First-principles data

Q: What does r²SCAN+U give for HfVI6 (space group R3)?
A: The computed band gap E$_g$ is 1.92 eV.

Q: What does HSE06 give for triclinic Mo$_3$O$_4$(PO$_4$)$_3$ (space group P$\bar{1}$, #2)?
A: The computed band gap E$_g$ is 1.11 eV.